{"compound": "TaNaN2", "space_group": "R-3m, rhombohedral", "system": "at 5 GPa", "method": "DFT (PBEsol)", "lowest ω_opt(Γ) (< 0 if imaginary) [cm^-1]": 98.82}
{"compound": "La2Rh4ZnAs3", "space_group": "P-4m2", "method": "DFT (r2SCAN)", "ε2 at 3 eV excluding the intraband (Drude) term": 12, "ε2 at 5 eV excluding the intraband (Drude) term": 7.8}
{"compound": "TaNbCrRu", "space_group": "F-43m", "method": "DFT (r2SCAN)", "Ta 5d contribution to N(EF) in states per eV per Ta atom": 0.17, "Nb 4d contribution to N(EF) in states per eV per Nb atom": 0.22, "Cr 3d contribution to N(EF) in states per eV per Cr atom": 0.46, "Ru 4d contribution to N(EF) in states per eV per Ru atom": 0.14}
{"compound": "RhCr2B2", "space_group": "Immm, orthorhombic", "method": "DFT (r2SCAN)", "⟨μ_spin(Cr)⟩ including induced moments [Bohr magnetons]": 2.68}